- Ti-Al-Cu compound TiAlCu2 (space group P4/nmm, tetragonal): hybrid DFT (HSE06) conventional cell volume (Z = 2) 110.6 Å³
- iron arsenide Fe3As2 (space group P-3m1, trigonal): hybrid DFT (HSE06) (remark: doubtful: the cell isn't fully relaxed) conventional cell volume 86.06 Å³, number of formula units Z 1
- Al5PAs3Sb (space group R3m): DFT (r2SCAN) conventional cell volume (hexagonal axes) 708.7 Å³, number of atoms in the cell 30, volume per atom 23.62 Å³
- In3Ga2AsBi4 (space group Imm2, orthorhombic): DFT (r2SCAN) conventional cell volume (20 atoms) 676.1 Å³, volume per atom 33.80 Å³
- AuS2Br (space group C2221, orthorhombic): r2SCAN+rVV10 conventional cell volume (Z = 4) 414.3 Å³
- Sm-Au-Bi compound SmAuBi2 (space group P4/nmm, tetragonal): PET-OMat-S (machine-learned potential) conventional cell volume 217.5 Å³, number of atoms in the cell 8
- Fe-Co-Pd compound FeCoPd4 (space group Pnma, orthorhombic): DFT (PBE) conventional cell volume 341.0 Å³, number of formula units Z 4
- zirconium titanium nitride Zr5TiN (space group Cm, monoclinic): PET-OMat-S (machine-learned potential) conventional cell volume (Z = 2) 276.8 Å³
- Ba-Sn compound BaSn2 (space group P-3m1, trigonal): DFT (r2SCAN) conventional cell volume 108.5 Å³, number of atoms in the cell 3, volume per atom 36.17 Å³
- scandium titanium gallium carbide Sc2TiGaC (space group P4/mmm, tetragonal): DFT (LDA) conventional cell volume (5 atoms) 78.39 Å³
- Zr-Nb-Pd compound Zr3NbPd2 (space group P4/mmm, tetragonal): DFT (PBEsol) conventional cell volume (Z = 1) 111.0 Å³, volume per atom 18.50 Å³
- Ca-La-Cd compound CaLaCd2 (space group Fm-3m, cubic): DFT (PBEsol) conventional cell volume (16 atoms) 445.0 Å³, volume per atom 27.81 Å³